monoclinic Tl3TmTe6 (C2/m)
functional: r2SCAN+rVV10
remark: 4f moments left out
net spin moment: 0.00 μB/atom

hexagonal Ta2Cr3Fe (P6_3/mmc)
functional: DFT (r2SCAN)
net spin moment: 0.00 μB/atom

Li3MnBr2Cl3 (Pm)
functional: r2SCAN+U
remark: the magnetic order is undecided
net spin moment: 0.56 μB/atom

cubic Li2YbIn (Fm-3m)
functional: DFT (r2SCAN)
remark: the magnetic order is undecided
net spin moment: 0.00 μB/atom

rhombohedral CeZnPN (R-3m)
functional: r2SCAN+rVV10
net spin moment: 0.00 μB/atom

rhombohedral Pt2BiTe (R-3m)
functional: r2SCAN+rVV10
net spin moment: 0.00 μB/atom

trigonal Na2PbCl6 (P-31m)
functional: r2SCAN+rVV10
net spin moment: 0.00 μB/atom

tetragonal MnSn2F6 (P4_2/m)
functional: r2SCAN+U
net spin moment: 0.00 μB/atom

orthorhombic ordered Cs0.75Li0.25Pb (Pmmn)
functional: DFT (r2SCAN)
net spin moment: 0.00 μB/atom

orthorhombic LiMg3MnTe5 (C222_1)
functional: DFT-PBE
net spin moment: 0.40 μB/atom

monoclinic SiCl2 (C2/m)
functional: r2SCAN+D4
net spin moment: 0.00 μB/atom

orthorhombic MnCrO4 (Cmmm)
functional: r2SCAN+rVV10
net spin moment: 0.00 μB/atom
experiment: Mn0.5Cr0.5O2 (alloy, orthorhombically distorted rutile, CaCl2 type, Pnnm): saturation moment per atom = 0.107 μB